compound  space group  theory  result
CdCN₂  R3̄m  MACE-MPA-0 (machine-learned potential)  unit cell volume (hexagonal axes) 106.0 Å³; number of atoms in the cell 12
gamma-InSe  -  r2SCAN+rVV10  unit cell volume (hexagonal axes) 354.1 Å³; number of formula units Z 6; volume per atom 29.50 Å³
AgCuCdGeSe4  I-4  HSE06+D3  unit cell volume (Z = 2) 380.2 Å³; volume per atom 23.76 Å³
CdPtAl₅  P4/mmm  LDA  unit cell volume (7 atoms) 120.8 Å³
Mg₃GaN  Pm3̄m  SevenNet-l3i5 (machine-learned potential)  unit cell volume 78.25 Å³; number of formula units Z 1
MgSiF₆  Imma  r2SCAN+rVV10  unit cell volume (32 atoms) 479.0 Å³
VMoSi₂Ge₂  Cm  PBEsol  unit cell volume (12 atoms) 164.7 Å³
TaTi₂N₃  Cm  MACE-MPA-0 (machine-learned potential)  unit cell volume (12 atoms) 122.1 Å³
LiCu7Mo3O16(ClO4)  Pm  HSE06  unit cell volume 431.7 Å³; number of formula units Z 1
Ag5CuSn6  P-3m1  PBE+D3(BJ)  unit cell volume (12 atoms) 263.4 Å³
K2TaRuO6  Fm-3m  MACE-MPA-0 (machine-learned potential)  unit cell volume (40 atoms) 506.7 Å³
BaCaRu₂O₆  P4/mmm  SevenNet-l3i5 (machine-learned potential)  unit cell volume 127.2 Å³; number of formula units Z 1